With r2SCAN meta-GGA, we obtain for Ac₂RuO₆ in P2₁2₁2₁ a magnetic moment of 0.00 μB/formula unit.
With PBE+U, we obtain for MnCu₃Ni₂O₆ in P3̄m1 (remark: another spin order may be lower) a magnetic moment of 6.0 μB/formula unit.
With HSE06 hybrid DFT, we obtain for Sr₂Cu₂CoO₂S₂ in I4/mmm a magnetic moment of 0.00 μB/formula unit.
Calculations on NaSnAs in P6₃mc with r2SCAN meta-GGA yield a magnetic moment of 0.00 μB/formula unit.